DFT results

1. otavite (CdCO3) (R-3c): DFT-r2SCAN cell volume V (hexagonal axes, Z = 6) 345.0 Å³
2. Pb2Hf5N4 (R-3m): DFT-r2SCAN conventional cell volume (hexagonal axes) 531.3 Å³, number of atoms in the cell 33
3. Ca4Cu8PbGeAs6 (I-42m): DFT-HSE06 unit cell volume 739.1 Å³, number of atoms in the cell 40
4. Mn7CoCr4O16 (C222): PBE+U volume of the unit cell (Z = 2) 636.2 Å³
5. Mn3Co2As5 (R-3m): DFT-r2SCAN unit cell volume (hexagonal axes) 479.1 Å³, number of formula units Z 3
6. Li2B2Se3S (C2): DFT-HSE06 cell volume 268.9 Å³, number of formula units Z 2
7. GdPdAl2 (Cmcm): DFT-r2SCAN volume of the conventional unit cell (16 atoms) 307.4 Å³, volume per atom 19.21 Å³
8. CsTe (Pbam): DFT-PBEsol unit cell volume 341.9 Å³, number of atoms in the cell 8
9. Ti3Ru (Fm-3m): DFT-r2SCAN unit cell volume 252.2 Å³, number of formula units Z 4
10. Y3LuAl2O9 (P31m): DFT-PBEsol volume of the conventional unit cell 186.3 Å³, number of formula units Z 1, volume per atom 12.42 Å³
11. TiNbGe2Si2 (C2): r2SCAN+rVV10+SOC unit cell volume 180.5 Å³, number of formula units Z 2
12. Mg2Pd2Pt4B (I4/mmm): DFT-r2SCAN volume of the unit cell 263.4 Å³, number of formula units Z 2